PBEsol+DMFT predicts that Co3Si (space group #63) has an electronic heat capacity coefficient γ of 43.96 mJ/(mol K²).
r²SCAN predicts that Zr2NbGa (space group #123) has an energy above hull of 111 meV/atom, a cohesive energy of 5.45 eV/atom, a states at Fermi level of 0.79 per eV per atom, an unenhanced Sommerfeld coefficient of 7.48 mJ/(mol K²) and a density of 7.37 g/cm³.
r²SCAN+rVV10, harmonic, at constant volume predicts that Zr7N6Cl2 (space group #164) has a harmonic heat capacity at 298 K by r2SCAN of 306 J/(mol K).
r²SCAN predicts that NaPd6InO8 (space group #200) has an energy above hull of 17 meV/atom, a cohesive energy of 4.08 eV/atom, a states at Fermi level of 0.15 per eV per atom, an unenhanced Sommerfeld coefficient of 5.8 mJ/(mol K²) and a density of 7.94 g/cm³.
PBEsol+DMFT predicts that Ti2CoSi2 (space group #127) has an electronic heat capacity coefficient γ of 7.715 mJ/(mol K²).
r²SCAN predicts that BaMg2Ru2O7 (space group #139) has an energy above hull of 68 meV/atom, a cohesive energy of 5.24 eV/atom, a states at Fermi level of 0.15 per eV per atom, an unenhanced Sommerfeld coefficient of 4.3 mJ/(mol K²) and a density of 6.05 g/cm³.
GGA-PBEsol gives Ca3Se2Te (space group P-3m1) a heat capacity at constant pressure at 300 K of 146.34 J/(mol K), an entropy at 298.15 K of 221.64 J/(mol K), a long-wavelength refractive index (mean over directions) of 2.506 and a birefringence (extraordinary less ordinary index) of -0.018.
r²SCAN gives Mg3Ir3CuGa2 (space group P-62m) a cohesive energy of 4.39 eV/atom, a states at Fermi level of 0.26 per eV per atom, an unenhanced Sommerfeld coefficient of 5.49 mJ/(mol K²), a density of 10.87 g/cm³ and a formation energy with spin-orbit coupling of -0.362 eV/atom.